First-principles data

* Ti3InO (Cmcm, no. 63): r2SCAN meta-GGA elastic constant (C11) 254 GPa, elastic constant (C12) 78.3 GPa, elastic constant (C13) 111 GPa, elastic constant (C22) 222 GPa, elastic constant (C23) 99.3 GPa, elastic constant (C33) 218 GPa
* Mn5Nb(PO4)6 (P1): r2SCAN+U elastic constant (C44) 52.3 GPa, elastic constant (C55) 39.7 GPa, elastic constant (C66) 51.3 GPa, elastic constant (C14) -1.8 GPa, elastic constant (C15) 6.5 GPa, elastic constant (C16) -4.7 GPa
* Zr10Ga3Bi3 (P-62m, no. 189): r2SCAN meta-GGA elastic constant (C11) 194 GPa, elastic constant (C12) 101 GPa, elastic constant (C13) 50.2 GPa, elastic constant (C33) 206 GPa, elastic constant (C44) 49.3 GPa
* C4H12Si (Pnma, no. 62): r2SCAN+rVV10 elastic constant (C11) 12.1 GPa, elastic constant (C12) 4.4 GPa, elastic constant (C13) 3.6 GPa, elastic constant (C22) 9.4 GPa, elastic constant (C23) 3.5 GPa, elastic constant (C33) 13.6 GPa
* Ca2BeSi2O7 (P-42_1m, no. 113): r2SCAN meta-GGA elastic constant (C11) 225 GPa, elastic constant (C12) 81.6 GPa, elastic constant (C13) 60.5 GPa, elastic constant (C33) 209 GPa, elastic constant (C44) 49.5 GPa, elastic constant (C66) 93.6 GPa
* YAsTe (Pnma): r2SCAN+rVV10 elastic constant (C44) 69.7 GPa, elastic constant (C55) 39.9 GPa, elastic constant (C66) 37.3 GPa
* C12H22Br2MgN10O6 (P-1, no. 2): r2SCAN+rVV10 elastic constant (C44) 5.6 GPa, elastic constant (C55) 3.1 GPa, elastic constant (C66) 9.5 GPa, elastic constant (C14) 0.8 GPa, elastic constant (C15) -0.5 GPa, elastic constant (C16) 0.1 GPa
* Zn2TiWO6 (R3): r2SCAN+U elastic constant (C11) 324 GPa, elastic constant (C12) 189 GPa, elastic constant (C13) 158 GPa, elastic constant (C33) 286 GPa, elastic constant (C44) 10.3 GPa, elastic constant (C14) 3.0 GPa
* NiMn3(PO4)4 (Pm): r2SCAN+U elastic constant (C46) -0.9 GPa
* Hg2ZnSe3 (Cc, no. 9): r2SCAN+rVV10 elastic constant (C11) 85.3 GPa, elastic constant (C12) 46.6 GPa, elastic constant (C13) 40.2 GPa, elastic constant (C22) 87.5 GPa, elastic constant (C23) 40.7 GPa, elastic constant (C33) 90.3 GPa
* Gd3Y13O24 (C2, no. 5): r2SCAN meta-GGA elastic constant (C11) 238 GPa, elastic constant (C12) 111 GPa, elastic constant (C13) 92.4 GPa, elastic constant (C22) 219 GPa, elastic constant (C23) 112 GPa, elastic constant (C33) 239 GPa
* SrLa4P5 (Immm): r2SCAN+rVV10 elastic constant (C44) 24.5 GPa, elastic constant (C55) 55.1 GPa, elastic constant (C66) 24.3 GPa
* CuPSe4 (C2/c): r2SCAN+rVV10 elastic constant (C44) 7.3 GPa, elastic constant (C55) 17.9 GPa, elastic constant (C66) 2.9 GPa, elastic constant (C15) 31.9 GPa, elastic constant (C25) -0.6 GPa, elastic constant (C35) 6.4 GPa
* EuGa (C2/m, no. 12): r2SCAN meta-GGA elastic constant (C46) 3.2 GPa
* MgFe2Pd9 (P4/mmm, no. 123): r2SCAN meta-GGA elastic constant (C11) 214 GPa, elastic constant (C12) 143 GPa, elastic constant (C13) 146 GPa, elastic constant (C33) 215 GPa, elastic constant (C44) 85.7 GPa, elastic constant (C66) 85.4 GPa
* Mn4Fe3Ga2 (P-1, no. 2): r2SCAN meta-GGA elastic constant (C24) -7.5 GPa, elastic constant (C25) 17.8 GPa, elastic constant (C26) 5.4 GPa, elastic constant (C34) -32.5 GPa, elastic constant (C35) -22.2 GPa, elastic constant (C36) -12.2 GPa
* SrCu4Bi (F-43m, no. 216): r2SCAN meta-GGA elastic constant (C11) 99.6 GPa, elastic constant (C12) 69.3 GPa, elastic constant (C44) 24.0 GPa
* TaAl10 (Fd-3m, no. 227): r2SCAN meta-GGA elastic constant (C11) 128 GPa, elastic constant (C12) 78.5 GPa, elastic constant (C44) 72.0 GPa
* MnRu3 (P6_3/mmc, no. 194): r2SCAN meta-GGA elastic constant (C11) 439 GPa, elastic constant (C12) 168 GPa, elastic constant (C13) 120 GPa, elastic constant (C33) 427 GPa, elastic constant (C44) 117 GPa
* Sc3AsP2 (P-3m1): r2SCAN meta-GGA elastic constant (C11) 182 GPa, elastic constant (C12) 50.7 GPa, elastic constant (C13) 63.2 GPa, elastic constant (C33) 170 GPa, elastic constant (C44) 78.4 GPa, elastic constant (C14) 17.1 GPa
* Mg2PtZn3 (R-3m, no. 166): r2SCAN meta-GGA elastic constant (C11) 169 GPa, elastic constant (C12) 59.1 GPa, elastic constant (C13) 66.1 GPa, elastic constant (C33) 226 GPa, elastic constant (C44) 69.0 GPa, elastic constant (C14) 13.1 GPa
* La5MgIr3O16 (P-1, no. 2): r2SCAN meta-GGA elastic constant (C44) 70.4 GPa, elastic constant (C55) 74.1 GPa, elastic constant (C66) 73.3 GPa, elastic constant (C14) 2.4 GPa, elastic constant (C15) 7.5 GPa, elastic constant (C16) -13.6 GPa
* Ba3AgZn3 (C2/m): r2SCAN meta-GGA elastic constant (C11) 31.2 GPa, elastic constant (C12) 20.4 GPa, elastic constant (C13) 14.3 GPa, elastic constant (C22) 27.4 GPa, elastic constant (C23) 26.5 GPa, elastic constant (C33) 33.3 GPa
* La2BiNF (I-4m2, no. 119): r2SCAN meta-GGA elastic constant (C11) 108 GPa, elastic constant (C12) 48.8 GPa, elastic constant (C13) 35.2 GPa, elastic constant (C33) 91.8 GPa, elastic constant (C44) 21.4 GPa, elastic constant (C66) 38.8 GPa